Calculations on BaMn2Sb2 (I4/mmm) with r²SCAN+rVV10 yield a principal EFG component V_zz at the Ba site of -1.41 ×10²¹ V/m², a (V_xx − V_yy)/V_zz at the Ba site of 0.00, a Ba NQCC (absolute value) of 8.03 MHz, a highest Ba NQR frequency of 4.01 MHz, a principal EFG component V_zz at the Mn site of 1.57 ×10²¹ V/m² and a (V_xx − V_yy)/V_zz at the Mn site of 0.00.
Calculations on Rb₃Zn₂CoF₉ (P3̄m1, No. 164) with r²SCAN+U yield a principal EFG component V_zz at the Zn site of -0.025 ×10²¹ V/m², a (V_xx − V_yy)/V_zz at the Zn site of 0.23, a Zn NQCC (absolute value) of 0.073 MHz, a highest Zn NQR frequency of 0.022 MHz, a principal EFG component V_zz at the Co site of 9.07 ×10²¹ V/m² and a (V_xx − V_yy)/V_zz at the Co site of 0.00.